Simulation summary

When Sr2Pt3Zn5 in Ibam is calculated with r2SCAN meta-GGA, the formation energy relative to the convex hull is 37 meV atom⁻¹, the cohesion energy is 3.44 eV per atom, the total DOS at the Fermi energy is 0.43 per eV per atom, the bare electronic specific heat coefficient γ is 10.0 mJ/(mol K²), the theoretical density is 9.25 g/cm³ and the formation energy per atom including spin-orbit coupling is -0.617 eV per atom.
We ran r2SCAN meta-GGA on Ag3(AsF6)F6 in P-1 and found that its phonon entropy at 50 K is 67 J/(mol K), its phonon entropy at 100 K is 162 J/(mol K), its phonon entropy at 200 K is 323 J/(mol K), its phonon entropy at 298 K is 446 J/(mol K), its phonon entropy at 600 K is 698 J/(mol K) and its phonon entropy at 1000 K is 894 J/(mol K).
When silver bismuthate (AgBiO3) in No. 12 is calculated with DFT (PBEsol), the lowest ω_opt(Γ) (< 0 if imaginary) is 65.24 1/cm, the coefficient of linear expansion at 300 K averaged over the three principal axes is 9.208 ppm/K, the mode-averaged Grüneisen parameter at T = 300 K is 0.859, the C_p at 300 K is 106.90 J/(mol K) and the entropy (298.15 K) is 141.25 J/(mol K).
We ran PBEsol+DMFT on Mn in Fm-3m (at 10 GPa) and found that its γ is 5.353 mJ/(mol K²). Experimentally, Mn (α, I-43m) at ambient pressure has a Sommerfeld coefficient of 13.8 mJ/(mol K²).
We ran r2SCAN meta-GGA on Mg3Ag2Ga in No. 123 and found that its formation energy relative to the convex hull is 16 meV atom⁻¹, its cohesion energy is 2.47 eV per atom, its total DOS at the Fermi energy is 0.27 per eV per atom, its bare electronic specific heat coefficient γ is 3.78 mJ/(mol K²) and its theoretical density is 5.45 g/cm³.
When Ca5Ge3 in No. 140 is calculated with r2SCAN meta-GGA, the phonon entropy at 50 K is 28.8 J/(mol K), the phonon entropy at 100 K is 100.8 J/(mol K), the phonon entropy at 200 K is 214.4 J/(mol K), the phonon entropy at 298 K is 288.8 J/(mol K), the phonon entropy at 600 K is 424.8 J/(mol K) and the phonon entropy at 1000 K is 526.4 J/(mol K).
When In3Ag2Co2Sb3 in No. 156 (P = 2 GPa) is calculated with PBEsol+DMFT, the γ is 15.43 mJ/(mol K²).
We ran r²SCAN+rVV10 on FePtSe4 in No. 12 and found that its formation energy relative to the convex hull is 68 meV atom⁻¹, its cohesion energy is 3.97 eV per atom, its total DOS at the Fermi energy is 0.34 per eV per atom, its bare electronic specific heat coefficient γ is 4.80 mJ/(mol K²), its theoretical density is 7.77 g/cm³ and its formation energy per atom including spin-orbit coupling is -0.321 eV per atom.
When CaBiCr2O8 in No. 119 is calculated with r2SCAN meta-GGA, the formation energy relative to the convex hull is 40 meV atom⁻¹, the cohesion energy is 4.93 eV per atom, the total DOS at the Fermi energy is 0.27 per eV per atom, the bare electronic specific heat coefficient γ is 7.6 mJ/(mol K²), the theoretical density is 4.81 g/cm³ and the formation energy per atom including spin-orbit coupling is -2.048 eV per atom.
When MnNi2Cu in No. 139 is calculated with r2SCAN meta-GGA, the formation energy relative to the convex hull is 74 meV atom⁻¹, the cohesion energy is 4.21 eV per atom, the total DOS at the Fermi energy is 0.47 per eV per atom, the bare electronic specific heat coefficient γ is 4.40 mJ/(mol K²) and the theoretical density is 8.56 g/cm³.
We ran DFT (PBEsol) on InAl2As3 in No. 44 and found that its lowest ω_opt(Γ) (< 0 if imaginary) is 64.74 1/cm, its coefficient of linear expansion at 300 K averaged over the three principal axes is 4.288 ppm/K, its mode-averaged Grüneisen parameter at T = 300 K is 0.557, its C_p at 300 K is 136.32 J/(mol K) and its entropy (298.15 K) is 188.94 J/(mol K).
When trisodium arsenide (Na3As) in No. 194 is calculated with PET-OMAD-S (machine-learned potential), the entropy (298.15 K) is 160.04 J/(mol K). As measured, it has a standard entropy of 130 J/(mol K) (single crystal, 298.15 K).
We ran PBEsol+DMFT on PbCuAsS4 in I-4 (I-4 order with 33% unlike pairs) and found that its γ is 3.031 mJ/(mol K²).
When amorphous As10Ge6Te76Se8 is calculated with r²SCAN+rVV10 (remark: a learned potential made the glass), the phonon entropy at 300 K is 5.93 k_B per atom and the zero-point energy per atom is 18.6 meV atom⁻¹.
When rocksalt niobium(IV) carbide in No. 225 (spin-orbit: if heavy) is calculated with r²SCAN with the coupling to phonons, the Sommerfeld constant from r2SCAN with any spin-orbit coupling correction included is 3.30 mJ/(mol K²). When it is measured, the Sommerfeld coefficient is 2.6 mJ/(mol K²) (low-temperature specific heat).
We ran PBEsol+DMFT on LaCoSiP in No. 129 (cell parameters taken from LaIrSiP) and found that its γ is 12.120 mJ/(mol K²).
We ran r²SCAN+rVV10 on MgAl2Te4 in I-42m and found that its phonon entropy at 50 K is 44.8 J/(mol K), its phonon entropy at 100 K is 105.7 J/(mol K), its phonon entropy at 200 K is 196.7 J/(mol K), its phonon entropy at 298 K is 259.0 J/(mol K), its phonon entropy at 600 K is 376.6 J/(mol K) and its phonon entropy at 1000 K is 464.8 J/(mol K).
We ran r2SCAN meta-GGA on MnPd4Sb in No. 12 and found that its formation energy relative to the convex hull is 48 meV atom⁻¹, its cohesion energy is 4.12 eV per atom, its total DOS at the Fermi energy is 0.38 per eV per atom, its bare electronic specific heat coefficient γ is 5.34 mJ/(mol K²), its theoretical density is 10.5 g/cm³ and its formation energy per atom including spin-orbit coupling is -0.420 eV per atom.
When Zr5Ge4 in P41212 is calculated with r2SCAN meta-GGA, the heat capacity at constant volume (50 K) is 53.1 J/(mol K), the heat capacity at constant volume (100 K) is 137.7 J/(mol K), the heat capacity at constant volume (200 K) is 195.3 J/(mol K), the heat capacity at constant volume (298 K) is 210.6 J/(mol K), the heat capacity at constant volume (600 K) is 221.4 J/(mol K) and the heat capacity at constant volume (1000 K) is 223.2 J/(mol K).
When IrPdSi in No. 216 is calculated with PBEsol+DMFT (remark: doubtful: differences from other cells or methods may come from unequal k-meshes, smearings or other settings), the γ is 2.622 mJ/(mol K²).
When Ti3Se in No. 82 is calculated with PBEsol+DMFT, the γ is 9.568 mJ/(mol K²).
We ran PBEsol+DMFT on CuBeSe2 in I-42d (+0.5% uniaxial strain along [110]) and found that its γ is 7.508 mJ/(mol K²).
When Ni2PtBi6 in No. 162 is calculated with r²SCAN+rVV10, the formation energy relative to the convex hull is 25 meV atom⁻¹, the cohesion energy is 3.54 eV per atom, the total DOS at the Fermi energy is 0.42 per eV per atom, the bare electronic specific heat coefficient γ is 9.00 mJ/(mol K²), the theoretical density is 11.75 g/cm³ and the formation energy per atom including spin-orbit coupling is -0.018 eV per atom.
We ran r2SCAN meta-GGA on CuSc5S4 in C2/m and found that its formation energy relative to the convex hull is 37 meV atom⁻¹, its cohesion energy is 5.30 eV per atom, its total DOS at the Fermi energy is 0.41 per eV per atom, its bare electronic specific heat coefficient γ is 9.7 mJ/(mol K²) and its theoretical density is 3.87 g/cm³.
When Ba3Mg2Zn4 in No. 12 is calculated with r2SCAN meta-GGA, the formation energy relative to the convex hull is 57 meV atom⁻¹, the cohesion energy is 1.84 eV per atom, the total DOS at the Fermi energy is 0.68 per eV per atom, the bare electronic specific heat coefficient γ is 14.31 mJ/(mol K²) and the theoretical density is 4.36 g/cm³.
When SnTaMoS6 in No. 156 is calculated with PBEsol+DMFT, the γ is 7.119 mJ/(mol K²).
We ran PBEsol+DMFT at 600 K with a fixed double counting on Sc4Fe2NiBe in No. 166 (double counting: fixed, bands: pbesol, kelvin: 600) and found that its magnetic-ion contribution to the states at the poorer edge of the DMFT gap (0 if there is no gap or a wide band sets it) is 0.00 % and its electronic heat capacity coefficient by DMFT is 28.0 mJ/(mol K²).
We ran r2SCAN meta-GGA on YFe2Co9 in No. 127 and found that its formation energy relative to the convex hull is 56 meV atom⁻¹, its cohesion energy is 4.73 eV per atom, its total DOS at the Fermi energy is 0.90 per eV per atom, its bare electronic specific heat coefficient γ is 25.6 mJ/(mol K²) and its theoretical density is 8.12 g/cm³.
We ran r²SCAN+U on CuNi2Fe3(PO4)6 in No. 146 and found that its formation energy relative to the convex hull is 102 meV atom⁻¹, its total DOS at the Fermi energy is 0.37 per eV per atom, its bare electronic specific heat coefficient γ is 31.7 mJ/(mol K²) and its theoretical density is 3.59 g/cm³.
When Y5GaS5 in C2/m is calculated with r2SCAN meta-GGA, the formation energy relative to the convex hull is 66 meV atom⁻¹, the cohesion energy is 5.53 eV per atom, the total DOS at the Fermi energy is 0.13 per eV per atom, the bare electronic specific heat coefficient γ is 3.3 mJ/(mol K²) and the theoretical density is 4.21 g/cm³.
We ran r²SCAN+rVV10 on BiIn2SbTe4 in P2/m and found that its heat capacity at constant volume (50 K) is 135.2 J/(mol K), its heat capacity at constant volume (100 K) is 179.2 J/(mol K), its heat capacity at constant volume (200 K) is 194.4 J/(mol K), its heat capacity at constant volume (298 K) is 196.8 J/(mol K), its heat capacity at constant volume (600 K) is 199.2 J/(mol K) and its heat capacity at constant volume (1000 K) is 199.2 J/(mol K).
When Ti4Zn5Ga2 in No. 10 is calculated with r2SCAN meta-GGA, the formation energy relative to the convex hull is 109 meV atom⁻¹, the cohesion energy is 3.15 eV per atom, the total DOS at the Fermi energy is 0.49 per eV per atom, the bare electronic specific heat coefficient γ is 12.6 mJ/(mol K²) and the theoretical density is 6.44 g/cm³.